Calculated properties

rev-vdW-DF2 predicts that TaMo₃SSe₇ [Pm] has a unit cell volume of 246.0 Å³ and a number of formula units Z of 1.
GGA-PBE predicts that alpha-MgH₂ [P4₂/mnm] has a unit cell volume (Z = 2) of 61.54 Å³.
vdW-DF3-opt2 gives Ba3InO4F [I4/mcm] a unit cell volume of 645.7 Å³ and a number of formula units Z of 4.
r2SCAN+D3(BJ) predicts that Zr₂SnSe₆ [P-31m] has a unit cell volume (9 atoms) of 234.9 Å³.
SevenNet-l3i5+D3(BJ) (machine-learned potential) predicts that RhAl₃S₆ [R-3] has a unit cell volume (hexagonal axes) of 507.7 Å³ and a number of formula units Z of 3.
WC predicts that MnCoPtAl [F-43m] has a unit cell volume of 207.1 Å³ and a number of formula units Z of 4.
GGA-PBEsol gives Mn₂CoZn [F-43m] (remark: not the ground state) a unit cell volume of 190.0 Å³ and a number of formula units Z of 4.
r2SCAN meta-GGA gives MgZrIn₃ [P4/mmm] a unit cell volume (20 atoms) of 440.4 Å³ and a volume per atom of 22.02 Å³.
AM05 predicts that ZnNiSb₂ [P-3m1] has a unit cell volume of 76.82 Å³ and a number of atoms in the cell of 4.
r2SCAN meta-GGA predicts that Ni2GeP [Pbca] has a unit cell volume of 414.4 Å³, a number of formula units Z of 8 and a volume per atom of 12.95 Å³.
r2SCAN meta-GGA predicts that Sr₂TiRh₄As₃ [P-4m2] has a unit cell volume (10 atoms) of 185.6 Å³.
r2SCAN meta-GGA predicts that Sc₂FeRh₅B₂ [P4/mbm] has a unit cell volume (Z = 2) of 261.8 Å³ and a volume per atom of 13.09 Å³.
r2SCAN meta-GGA predicts that LaRuPtSi₂ [P4/nmm] has a unit cell volume (Z = 2) of 179.0 Å³.
SCAN gives TaMoPtNi [Pmmm] a unit cell volume of 57.24 Å³, a number of formula units Z of 1 and a volume per atom of 14.31 Å³.
PET-OMAD-S (machine-learned potential) predicts that antifluorite Li₂S has a unit cell volume of 180.5 Å³ and a number of formula units Z of 4.
r2SCAN meta-GGA predicts that LaMg₅Ni₂ [Immm] has a unit cell volume (16 atoms) of 330.9 Å³.
EAM (force field) predicts that TaW4Mo3 [Cmmm] has a unit cell volume of 256.5 Å³ and a number of formula units Z of 2.
r2SCAN+rVV10 predicts that YHO [Pnma] has a unit cell volume (Z = 4) of 148.9 Å³.
GGA-PBE gives wurtzite CdSe a unit cell volume (Z = 2) of 119.0 Å³.
r2SCAN meta-GGA predicts that KInSe [Cmcm] has a unit cell volume of 378.8 Å³, a number of atoms in the cell of 12 and a volume per atom of 31.57 Å³.
MACE-MPA-0 (machine-learned potential) gives TiBi₂ [I4/mcm] a unit cell volume of 293.8 Å³, a number of atoms in the cell of 12 and a volume per atom of 24.48 Å³.
PBE+D3(BJ) gives LaNbN₂Br₂ [Pmm2] a unit cell volume (Z = 1) of 135.3 Å³.
r2SCAN+U gives Ti₇Cl₁₆ [P2₁/c] a unit cell volume of 1117 Å³ and a number of formula units Z of 2.
PET-OMat-S (machine-learned potential) gives Ag5Pt [Pmmm] a unit cell volume of 103.7 Å³ and a number of formula units Z of 1.
DFT-LDA gives SrLaGe₄ [I-4m2] a unit cell volume of 280.2 Å³ and a number of atoms in the cell of 12.
r2SCAN meta-GGA predicts that ReOs₈Ir [R3m] has a unit cell volume (hexagonal axes, Z = 3) of 423.0 Å³.
r2SCAN meta-GGA predicts that Hf₂CS MAX phase [P6₃/mmc] has a unit cell volume of 118.2 Å³, a number of formula units Z of 2 and a volume per atom of 14.78 Å³.
r2SCAN+D3(BJ) gives monoclinic MoTe₂ a unit cell volume of 307.8 Å³ and a number of formula units Z of 4.
r2SCAN meta-GGA gives quaternary Heusler VFeCoAl [F-43m] a unit cell volume (16 atoms) of 188.3 Å³.
r2SCAN meta-GGA gives Ca₂PF [R-3m] a unit cell volume (hexagonal axes) of 250.4 Å³, a number of atoms in the cell of 12 and a volume per atom of 20.87 Å³.
GGA-PBE gives WZ AlAs a unit cell volume (4 atoms) of 94.16 Å³.
BLYP predicts that InAl2NAs2 [Imm2] has a unit cell volume of 257.2 Å³ and a number of atoms in the cell of 12.